hexagonal indium manganite in P6_3cm, at 600 K by r2SCAN+U => median free path ℓ of the phonons that carry heat 14 nm, median velocity of the phonons responsible for heat conduction 3.3 km s⁻¹, median relaxation time of heat-carrying phonons 3.3 ps
AlRhRuMn in F-43m by r2SCAN + spin-orbit coupling => Ru orbital moment for magnetization along [110] -0.008 Bohr magnetons, Rh orbital moment for magnetization along [110] 0.003 Bohr magnetons
Ca2Pd6Si in R-3m, (0001) surface, 10.1 Å film by mBEEF => density of states N(E) averaged over approximately EF ± 0.2 eV 0.295 states/eV per atom
(211)-oriented V3BO6 surface in Pnma by r2SCAN+U => γ_surf 1.46 J m-2
C32H32N2 in P-1 by r2SCAN+rVV10 shifted to the HSE06 gap => 589 nm refractive index for polarization 50° off the c-axis 1.76, 589 nm refractive index along an indicatrix axis inclined at 22° to a 1.90, 589 nm refractive index for polarization 42° off the c-axis 2.17
MnFeF6 in C2/c by r2SCAN+U => largest altermagnetic splitting between spin-up and spin-down bands 0.33 eV
ScPtAu2 in I-4m2 by r²SCAN => average partial charge on scandium by Bader partitioning 1.71 e, average partial charge on platinum by Bader partitioning -0.69 e, average partial charge on gold by Bader partitioning -0.51 e
LiF(100)/Sr2TiO4(001) heterojunction by r2SCAN+rVV10 with HSE06 band edges => valence band offset ΔEv (positive if lower in Sr2TiO4) -3.70 eV, conduction band offset ΔEc (positive if lower in Sr2TiO4) 4.62 eV
AlGa5N6 in Cmmm, +2% biaxial strain in the (001) plane, other dimensions held by HISS => computed direct band gap 2.848 eV
CaMn2P4O14 in P1 by r2SCAN+U => distance between the nearest phosphorus and oxygen atoms 1.49 Å, distance between the nearest manganese and oxygen atoms 1.86 Å, distance between the nearest calcium and oxygen atoms 2.38 Å
Sc2CF2 in P-3m1 by rVV10 => frequency of the lowest Γ-point optical mode (negative values denote imaginary frequencies) 178.6 cm-1
Ca2In5Sn in Pbam by r²SCAN => C11 75.8 GPa, C12 22.5 GPa, C13 33.0 GPa, C22 71.7 GPa, C23 33.6 GPa, C33 66.0 GPa
LaFeO3(100)/rhombohedral LaAlO3(10-14) heterojunction by r2SCAN+rVV10 with HSE06 band edges => valence band offset ΔEv (positive if lower in LaAlO3) 0.554 eV, conduction band offset ΔEc (positive if lower in LaAlO3) -1.03 eV
CsTbSiS4 in P212121, (001) surface, ending in Cs over S, from the bulk band edges by HSE (remark: 4f levels left out) => surface IP 4.35 eV
Cu5Mg in R32 by r²SCAN => width of the hyperbolic region 0.00 eV, average interband dielectric loss factor ε″ over the 800–2500 nm band 23
Ti3Zn2O8 in P4_332 by r2SCAN+U => magnetic moment 0.00 Bohr magnetons per atom